compound; space group; method; remark; E_mix (ref. InAl2P2As and InGa2P2As, both Imm2) [meV atom⁻¹]
Al3 As2 Ga1 In2 P4; C2, monoclinic; LDA; doubtful: it includes the strain energy of another functional's geometry; 3.258